Calculated properties

Task: estimate the DFT-r2SCAN result for CdAl4As4S [#160] (biaxial ε_∥ = -0.5%, (10-10) plane) (remark: without LO-TO splitting).
Answer: highest phonon wavenumber at q = 0 (without LO–TO splitting) 461 cm-1

Q: What does r2SCAN+rVV10 with HSE06 band edges give for an iron substitutional on gallium (FeGa) in wurtzite GaSb [#186]?
A: The unpaired-electron count n_unp at a net charge of 0 is 5 and the unpaired-electron count n_unp at a net charge of -1 is 4.

Q: What does PET-OMAD-S (machine-learned potential) give for KTlSeS [#46]?
A: The formation energy is -0.6 eV atom⁻¹.

Task: estimate the DFT-r2SCAN result for BiBO3 [#33].
Answer: splitting of the top two valence bands 0.00 eV

Q: What does DFT-r2SCAN give for NdHo3S6 [P21/m] (at 600 K)?
A: The lattice contribution to the thermal conductivity parallel to a is 1.3 W m-1 K-1, the κ_ph ∥ b is 2.2 W m-1 K-1 and the lattice thermal conductivity along the c axis is 1.8 W m-1 K-1.

Q: What does DFT-r2SCAN give for SrGaPaO5 [C2/c]?
A: The theoretical smallest direct gap including spin–orbit coupling (SOC) is 3.50 eV.

Q: What does DFT-r2SCAN give for amorphous Al0.5Er0.5O1.09N0.27 on GaN (remark: a learned potential made the glass)?
A: The ρ (insulator) is 6.29 g/cm^3 and the ε_inf (insulator) is 3.61.

Q: What does DFT-r2SCAN give for MgTi4Ir5 [#123]?
A: The mean interband ε″ (800–2500 nm) is 29.

Q: What does r2SCAN+rVV10 give for amorphous Sn46In27Al16Zn11 oxide (remark: a learned potential made the glass)?
A: The Cahill-Pohl minimum thermal conductivity at 300 K is 0.99 W m-1 K-1, the high-temperature k_min from the Cahill model is 1.1 W m-1 K-1, the longitudinal elastic wave speed is 5.31 km/s and the shear wave velocity is 2.75 km/s.

Task: estimate the DFT-r2SCAN result for NdMoReO8 [#14].
Answer: abs(C_Q) for Re 99.2 MHz and maximum rhenium nuclear quadrupole resonance (NQR) frequency 29.0 MHz

Task: estimate the DFT-r2SCAN result for BaSnF6 [#148].
Answer: dω/dP of the highest-frequency phonon 3.4 cm-1/GPa, −∂ln ν/∂ln V for the topmost phonon mode 0.25, minimum of −∂ln ω_i/∂ln V over modes with ω_i ≥ 50 cm-1 0.16 and bulk modulus B 43 GPa

Task: estimate the DFT-r2SCAN result for Ca3Mg7Sn4 [#12].
Answer: unscreened Drude ħω_p 2.23 eV, smallest eigenvalue of the unscreened plasma frequency tensor 1.93 eV, energy of the lowest-lying plasmon 12.06 eV, solar-weighted absorptance of an optically thick sample 45 %, daylight transmittance of a 10 nm film 18 % and energy width ΔE of the hyperbolic window 0.00 eV

Q: What does r2SCAN+rVV10 give for Cr(C3H6O)2(SCN)2 [#2]?
A: The magnetic transition temperature (MFA) is 172 K and the Θ_CW is -174 K.

Task: estimate the DFT-r2SCAN result for the (100) surface of Ni8N [#225] (top layer Ni4N, then 4 Ni).
Answer: E_vac − E_F 5.1 eV

Q: What does r2SCAN with HSE06 band edges give for an oxygen-site vacancy (VO) in rutile HfO2 (growth conditions giving the lowest defect formation energy) (remark: further charges may be stable)?
A: The energy of formation for net charge +2 with the electron chemical potential at the VBM is -5.51 eV, the energy of formation for net charge +1 with the electron chemical potential at the VBM is -2.30 eV and the energy of formation for net charge 0 with the electron chemical potential at the VBM is 1.70 eV.

Task: estimate the PET-OMat-S (machine-learned potential) result for TiMo2 [#65].
Answer: lowest optical phonon frequency at Γ (imaginary shown as negative) 128.5 cm-1

Q: What does DFT-PBEsol give for SrPtGa [P-6m2]?
A: The lowest optical phonon frequency at Γ (imaginary shown as negative) is 78.75 cm-1, the ρ_ph(300 K) in the ab plane is 18.88 uOhm cm, the phonon-limited electrical resistivity ρ_c at 300 K is 44.24 uOhm cm, the λ is 0.552 and the conduction-electron mean free path at 300 K is 5.727 nm.

Task: estimate the r2SCAN+rVV10 result for Na3LiNp3Se8 [#166].
Answer: cohesive energy of the solid 4.26 eV atom⁻¹, crystal density 5.94 g/cm^3 and formation energy E_f calculated with spin–orbit coupling (SOC) -1.495 eV atom⁻¹

Task: estimate the DFT-r2SCAN result for Ca3Ga9Ge2 [#71].
Answer: unscreened Drude ħω_p 4.73 eV, smallest eigenvalue of the unscreened plasma frequency tensor 4.57 eV, energy of the lowest-lying plasmon 13.64 eV, plasmonic figure of merit −ε′/ε″ at 633 nm 0.32, solar-weighted absorptance of an optically thick sample 30 % and daylight transmittance of a 10 nm film 18 %

Q: What does r2SCAN+SOC give for C12H2AgBr2N4 [#2] (remark: The undoped crystal's own electrons and holes change the coefficient by 10 μV/K or more up to 10¹⁸ per cm³ at 300 K, up to 10²⁰ at 600 K and up to 10²⁰ at 900 K, and the second set's often at heavier doping and lower temperature too. Those values hang on the gap, and on giving electrons and holes the same relaxation time. r2SCAN usually makes a gap too narrow. HSE06 gives these bands a gap of 0.55 eV)?
A: The undoped conductivity-to-relaxation-time ratio in the third most conductive principal direction at 300 K is 0.0039 ×10¹⁸ per Ω m s, the undoped conductivity-to-relaxation-time ratio in the third most conductive principal direction at 600 K is 0.17 ×10¹⁸ per Ω m s and the undoped conductivity-to-relaxation-time ratio in the third most conductive principal direction at 900 K is 0.57 ×10¹⁸ per Ω m s.

Task: estimate the r2SCAN+rVV10 result for RbYTe2 [#194] (temperature: 600 K).
Answer: κ_lat 1.3 W m-1 K-1, k_L (no isotope scattering) 1.3 W m-1 K-1, lattice thermal conductivity of a polycrystal with 100 nm grains 1.1 W m-1 K-1, thermal diffusivity of the lattice 1.2 mm²/s, C_V/V 1.12 MJ/(m³ K) and heat-capacity-weighted anharmonic phonon linewidth as a percentage of frequency 3.3

Task: estimate the DFT-HSE06 result for BaSr2MgSi2O8 [#164] (keeping the BaCa2MgSi2O8 lattice).
Answer: lowest optical phonon frequency at Γ (imaginary shown as negative) 73.25 cm-1

Q: What does DFT-r2SCAN give for La4NS3 [#139]?
A: The unscreened Drude ħω_p is 4.82 eV, the smallest eigenvalue of the unscreened plasma frequency tensor is 4.34 eV, the energy of the lowest-lying plasmon is 2.00 eV, the spectral width of the transmission window above the plasmon is 0.01 eV, the plasmonic figure of merit −ε′/ε″ at 633 nm is 0.35 and the solar-weighted absorptance of an optically thick sample is 45 %.

Task: estimate the DFT-PBEsol result for WTa5C6 [C222].
Answer: lowest optical phonon frequency at Γ (imaginary shown as negative) 68.58 cm-1

Task: estimate the MS-PBEl result for a sheet of TaSn2Se6 [C2/m] (1 layer).
Answer: density of states within about 0.2 eV of the Fermi energy 0.178 states/eV per atom

Task: estimate the r2SCAN+rVV10 result for Ge2SiS6 [#15].
Answer: net magnetic moment μ 0.0 μB/atom

Task: estimate the r2SCAN+rVV10 result for C12H17NO3 [#2].
Answer: splitting of the top two valence bands 0.00 eV

Q: What does DFT-r2SCAN give for Pd6As [P4/mmm]?
A: The r2SCAN full-QHA average linear CTE at 300 K is 13.3 ×10⁻⁶ K⁻¹ and the proportion of the positive part of the thermal expansion coefficient α at 300 K cancelled by phonons with Grüneisen parameter γ < 0, from the r2SCAN functional is 0.00 %.

Task: estimate the DFT-HSE06 result for the (010) surface of BeHgS2 [Pmn21] (22.9 Å film).
Answer: conduction band minimum below the vacuum level 3.9 eV

Q: What does DFT-HSE06 give for CaMo2O5 [#11] (biaxial ε_∥ = -1.5%, (100) plane)?
A: The strain energy E_s is 5.137 meV atom⁻¹ and the ⟨σ_∥⟩ (tension positive) is -4.337 GPa.

Q: What does DFT-PBEsol give for In3AlSbPAs2 [#8]?
A: The lowest optical phonon frequency at Γ (imaginary shown as negative) is 33.76 cm-1.

Q: What does DFT-r2SCAN give for FeGe4P4 [P1]?
A: The E_hull is 72 meV atom⁻¹, the cohesive energy of the solid is 3.87 eV atom⁻¹ and the crystal density is 5.01 g/cm^3.